Computed values

Task: estimate the HSE06 hybrid DFT result for the Ag-In-Sn compound AgInSn in Ima2, orthorhombic (remark: doubtful: it includes the strain energy of another functional's geometry).
Answer: formation energy 0.0 eV/atom

Q: What does r2SCAN meta-GGA give for the vanadium germanide V$_{7}$Ge in Pm$\bar{3}$, cubic?
A: The shear modulus is 92.1 GPa, the Young's modulus is 239 GPa, the Poisson ratio is 0.30, the density is 6.69 g/cm³, the hydrostatic bulk modulus is 194 GPa and the universal anisotropy index is 0.00.

Q: What does r2SCAN with spin–orbit coupling give for the strontium antimonide SrSb$_{2}$ in P2$_{1}$/m, monoclinic (remark: The undoped crystal's own electrons and holes change the coefficient by 10 μV/K or more up to 10¹⁹ per cm³ at 300 K, up to 10²⁰ at 600 K and up to 10²⁰ at 900 K, and the second set's often at heavier doping and lower temperature too. Those values, of which some even have their sign reversed, hang on the gap, and on giving electrons and holes the same relaxation time. r2SCAN usually makes a gap too narrow. HSE06 gives these bands a gap of 0.07 eV)?
A: The undoped Seebeck coefficient (best conducting, 300 K) is 36 μV/K, the undoped Seebeck coefficient (best conducting, 600 K) is -20 μV/K, the undoped Seebeck coefficient (best conducting, 900 K) is -38 μV/K, the undoped Seebeck coefficient (second, 300 K) is -40 μV/K, the undoped Seebeck coefficient (second, 600 K) is -58 μV/K and the undoped Seebeck coefficient (second, 900 K) is -77 μV/K.

Task: estimate the DFT (PBEsol) result for Rb$_{2}$ZrCl$_{2}$Br$_{4}$ in C2/m, monoclinic (+1% strain applied along the [010] axis).
Answer: energy relative to the unstrained cell 0.222 meV/atom and uniaxial stress, positive in tension 0.220 GPa

Task: estimate the r2SCAN meta-GGA result for the manganese rhodium germanide MnRhGe in Ima2, orthorhombic.
Answer: resistivity times mean free path along worst axis 46.7 ×10⁻¹⁶ Ω m² and spin polarisation of current 26 %

Q: What does r2SCAN with HSE06 band edges give for antisite In on the Y sublattice in yttrium indium sulfide YIn$_{3}$S$_{6}$ in P2$_{1}$/m, monoclinic?
A: The emission width at 300 K (hole capture at charge -1) is 0.32 eV.

Task: estimate the r2SCAN meta-GGA result for the Ta-Rh-Pt compound TaRh$_{4}$Pt$_{7}$ in P$\bar{1}$, triclinic.
Answer: mean Bader charge (Ta) 1.83 e, mean Bader charge (Rh) 0.12 e and mean Bader charge (Pt) -0.33 e

Task: estimate the r2SCAN meta-GGA result for the Zr-Ir-Au compound Zr$_{2}$IrAu in P4/mmm, tetragonal.
Answer: electrons per atom (filled shells, Zr 4d) 3.1, band centre from the Fermi level (filled shells, Zr 4d) -2.64 eV, electrons per atom (filled shells, Ir 5d) 7.9, band centre from the Fermi level (filled shells, Ir 5d) -3.49 eV, electrons per atom (filled shells, Au 5d) 9.6 and band centre from the Fermi level (filled shells, Au 5d) -5.21 eV